Simulation summary

Formula, Space group, Method, Static relative permittivity, lab value
rock-salt lead selenide, -, r2SCAN and r2SCAN+rVV10, 198.0, static permittivity 280 (298 K)
RbC2N7O6, "P-1, #2", r2SCAN, 3.9, -
β-chromium arsenate, -, r2SCAN+U and HSE06, 8.8, -
Zn3Mo2O9, "P21/m, #11", r2SCAN, 8.8, -